r²SCAN predicts that Zr5ZnAl3 in P63/mcm has a shear modulus of 65.1 GPa, a Young's modulus of 163 GPa, a Poisson ratio of 0.25, a density of 5.62 g/cm³, a hydrostatic bulk modulus of 108 GPa and a universal anisotropy index of 0.14. r²SCAN gives Tb5S7 in C2/m a shear modulus of 41.4 GPa, a Young's modulus of 107 GPa, a Poisson ratio of 0.29, a density of 6.10 g/cm³, a hydrostatic bulk modulus of 83.4 GPa and a universal anisotropy index of 0.41. r²SCAN gives MnNi3 intermetallic in P63/mmc, no. 194 a shear modulus of 80 GPa and a Young's modulus of 208 GPa. r²SCAN gives Hg2Ta2O7 pyrochlore a shear modulus of 82 GPa and a Young's modulus of 214 GPa. r²SCAN gives cuprokalininite (CuCr2S4) a shear modulus of 42 GPa and a Young's modulus of 111 GPa. r²SCAN predicts that Y2RhIrZn intermetallic in Imm2, no. 44 has a shear modulus of 39.8 GPa, a Young's modulus of 108 GPa, a Poisson ratio of 0.35, a density of 9.01 g/cm³, a hydrostatic bulk modulus of 121 GPa and a universal anisotropy index of 0.70. r²SCAN gives VWSn intermetallic in I4/mmm, no. 139 a shear modulus of 77.2 GPa, a Young's modulus of 198 GPa, a Poisson ratio of 0.28, a density of 10.9 g/cm³, a hydrostatic bulk modulus of 152 GPa and a universal anisotropy index of 0.05. r²SCAN predicts that K2O2 in Cmce has a shear modulus of 16.4 GPa, a Young's modulus of 43.0 GPa, a Poisson ratio of 0.31, a density of 2.44 g/cm³, a hydrostatic bulk modulus of 37.1 GPa and a universal anisotropy index of 0.24. In experiments on it, the density is 2.4 g/cm³.